First-principles data

Within r²SCAN, a v(Ag)[0] center in BaAg2GeS4 (I-42m, No. 121) (Ag-rich) is found to have a formation energy without structural relaxation of 0.46 eV.
Within HSE, the (Mg(In)–C(O)) defect complex in bixbyite indium oxide (remark: C_O–Mg_In(+3) has rearranged away from the named sites; at or just beyond a band edge in HSE06) is found to have a (0/+3) transition level above the valence band of 2.91 eV and a (0/+3) transition level below the conduction band of -0.31 eV.
Mg3Hf3Ni5Pd (Cmm2, No. 35) was studied in SevenNet-l3i5 (machine-learned potential), where its polycrystalline transverse sound velocity equals 2.096 km s⁻¹ and its Debye temperature from elastic constants equals 277.0 K.
HfTiNbN3 (I4mm, No. 107) (at 1.5 GPa) was studied in r²SCAN (remark: without LO-TO splitting), where its highest optical phonon frequency at Γ equals 658 cm⁻¹.
Within HSE, FeInF6 (P-31c) is found to have a theoretical bandgap energy of 5.39 eV.
C14H12CoN4 (C2/c, No. 15) was studied in r2SCAN+rVV10, where its B0 equals 17 GPa.
Holes in diindium pentatelluride (In2Te5) (I4/m, No. 87) was studied in r2SCAN + SOC (remark: The undoped crystal's own electrons and holes change the coefficient by 10 μV/K or more up to 10¹⁸ per cm³ at 900 K, and the second set's often at heavier doping and lower temperature too. Those values hang on the gap, and on giving electrons and holes the same relaxation time. r2SCAN usually makes a gap too narrow. HSE06 gives these bands a gap of 1.45 eV), where its highest power factor normalised by the relaxation time at 300 K equals 26 ×10¹⁰ W/(m K² s), its highest power factor normalised by the relaxation time at 600 K equals 47 ×10¹⁰ W/(m K² s) and its highest power factor normalised by the relaxation time at 900 K equals 55 ×10¹⁰ W/(m K² s).
rhombohedral Lu6MoO12 (R-3) was studied in GGA-PBEsol (remark: doubtful), where its direction-averaged hole mass mh (harmonic mean) equals 2.009 m₀.
La5Si3O (P63/mcm) was studied in r²SCAN, where its bare Drude plasma energy equals 1.87 eV, its minimum principal-axis bare plasma energy ħω_p,min equals 1.64 eV, its energy of the lowest plasmon mode equals 12.69 eV, its solar absorptance of an opaque sample equals 54 %, its visible transmittance T_vis at a film thickness of 10 nm equals 29 % and its width of the hyperbolic region equals 0.00 eV.
Within r²SCAN, MgTiIrGa (F-43m) is found to have an interband ε2 at 3 eV of 14 and an interband ε2 at 5 eV of 14.
A S(O) center in ferroelectric orthorhombic zirconia (site 4a: 0.13 0.43 0.36) was studied in DD-RSH-CAM, where its (+2/+4) transition level above the valence band equals 2.17 eV, its (+2/+4) transition level below the conduction band equals 4.27 eV, its (0/+2) transition level above the valence band equals 2.67 eV, its (0/+2) transition level below the conduction band equals 3.78 eV, its (−1/0) acceptor level above the valence band equals 5.86 eV and its (−1/0) acceptor level below the conduction band equals 0.58 eV.
RhHfTe4 (P2/m, No. 10) was studied in r2SCAN+rVV10, where its rhodium electric field gradient (Vzz) equals 3.80 ×10²¹ V/m², its ηQ(Rh) equals 0.18, its hafnium electric field gradient (Vzz) equals -16.2 ×10²¹ V/m², its ηQ(Hf) equals 0.01, its magnitude of the Hf quadrupole coupling constant equals 1318 MHz and its highest nuclear quadrupole resonance frequency of hafnium equals 283 MHz.
An Au(Sn) center in alpha-PbO2-type tin dioxide (Pbcn, No. 60) (12.5% Au doping) was studied in GGA-PBEsol, where its net spin magnetic moment per cell equals 0.981 Bohr magnetons and its maximum spin magnetic moment on a single atom equals 0.358 Bohr magnetons.
Within r²SCAN, Ca2PdPt3Zn4 (P-4m2, No. 115) is found to have a magnitude of the Pd quadrupole coupling constant of 154 MHz and a highest nuclear quadrupole resonance frequency of palladium of 46.3 MHz.
Within r²SCAN, SmTbO2Te (I4mm, No. 107) (remark: 4f levels left out) is found to have a formation energy relative to the convex hull of 2 meV/atom, a density ρ of 7.83 g/cm³ and a formation enthalpy with spin-orbit coupling of -3.241 eV atom⁻¹.
Cr3Mn4 (I4/mmm, No. 139) was studied in SevenNet-l3i5 (machine-learned potential), where its elastic stiffness constant C44 equals 139.6 GPa, its Poisson's ratio νH in the Hill approximation equals 0.406, its longitudinal sound velocity vl (polycrystalline) equals 7.652 km s⁻¹, its polycrystalline transverse sound velocity equals 3.042 km s⁻¹ and its Debye temperature from elastic constants equals 460.6 K.
Within r²SCAN, Na2Cr2SiSe6 (C2/m, No. 12) is found to have a formation energy relative to the convex hull of 25 meV/atom, a cohesive energy of 3.55 eV atom⁻¹ and a density ρ of 4.46 g/cm³.
Within r2SCAN+U, BiVO(PO4) (P-1) is found to have a bismuth 6s occupation number per atom of 1.7, a normalized first moment of the occupied Bi 6s projected density of states about the VBM of -10.77 eV, a bismuth 6p occupation number per atom of 1.4, a normalized first moment of the occupied Bi 6p projected density of states about the VBM of -6.27 eV, a vanadium 3d occupation number per atom of 3.4 and a normalized first moment of the occupied V 3d projected density of states about the VBM of -0.76 eV.
Within r²SCAN, TiAu4 (I4/m, No. 87) ((110) biaxial strain, ε∥ = +2.4%, ε⊥ = 0) is found to have an energy relative to the unstrained structure of 19.72 meV/atom and a mean in-plane stress (negative in compression) of 7.203 GPa.
Within HSE, Cu4AgAl5 (P4/mmm, No. 123) (-1.2% [110] uniaxial strain) is found to have a theoretical bandgap energy of 0.00 eV.
BaAg5Cd (I-4m2, No. 119) was studied in r²SCAN, where its barium electric field gradient (Vzz) equals -3.35 ×10²¹ V/m², its ηQ(Ba) equals 0.00, its magnitude of the Ba quadrupole coupling constant equals 19.1 MHz, its highest nuclear quadrupole resonance frequency of barium equals 9.55 MHz, its cadmium electric field gradient (Vzz) equals -3.42 ×10²¹ V/m² and its ηQ(Cd) equals 0.00.
Zr2Co3Ru (P63/mmc, No. 194) was studied in r2SCAN + SOC, where its orbital magnetic moment of cobalt with spins along c equals 0.075 Bohr magnetons, its orbital magnetic moment of ruthenium with spins along c equals 0.020 Bohr magnetons and its orbital contribution to the Co magnetic moment with spins oriented along the a axis equals 0.073 Bohr magnetons.
Within r2SCAN+rVV10, melt-quenched amorphous Zr19.9Ta7.7Hf4.5O67.9 (remark: a learned potential made the glass) is found to have a mean Born effective charge of hafnium of 5.18 e, a mean Born effective charge of oxygen of -2.54 e, a mean Born effective charge of tantalum of 5.99 e and a mean Born effective charge of zirconium of 5.24 e.
Within HSE, an Al(Hf) center in HfZr3O8 (P1, No. 1) is found to have a (−1/+1) transition level above the valence band of 1.35 eV and a (−1/+1) transition level below the conduction band of 4.21 eV.
Er2CdS4 spinel was studied in r²SCAN, where its mean energy of the longitudinal polar phonons equals 36 meV.
La4Bi2SbAs (P2/m) was studied in r2SCAN+rVV10, where its interband ε2 at 3 eV equals 11 and its interband ε2 at 5 eV equals 10.
Tl2TiCl6 (Fm-3m) was studied in r2SCAN+rVV10, where its thallium electric field gradient (Vzz) equals 0.00 ×10²¹ V/m², its titanium electric field gradient (Vzz) equals 0.00 ×10²¹ V/m², its chlorine electric field gradient (Vzz) equals 6.02 ×10²¹ V/m², its ηQ(Cl) equals 0.00, its magnitude of the Cl quadrupole coupling constant equals 11.9 MHz and its highest nuclear quadrupole resonance frequency of chlorine equals 5.95 MHz.
LaCuC (C2/m, No. 12) was studied in r²SCAN, where its formation enthalpy equals -0.23 eV atom⁻¹.
Within r²SCAN, Rb2TiO3 (Cmce) (at 300 K) is found to have a 50% quantile of the κL-weighted phonon frequency distribution for a 100 nm grain size of 51 cm⁻¹ and a 90% quantile of the κL-weighted phonon frequency distribution for a 100 nm grain size of 343 cm⁻¹.
Within r²SCAN, the (010) surface plane of Bi4FeS7 (C2/m, No. 12) (terminated by Bi4FeS7 over Bi4FeS7) is found to have a μ_loc (topmost Fe atoms) of 3.28 Bohr magnetons.
Within r²SCAN, Au2Zn (Cmcm, No. 63) is found to have a C_abs/V of a small sphere in water (400–700 nm) of 23 μm²/μm³ and a C_abs/V of a small sphere in water (700–1350 nm) of 1.8 μm²/μm³.
C5H4LiNO3S (P-1, No. 2) was studied in r2SCAN+rVV10, where its formation energy relative to the convex hull equals 225 meV/atom, its cohesive energy equals 4.96 eV atom⁻¹ and its density ρ equals 1.74 g/cm³.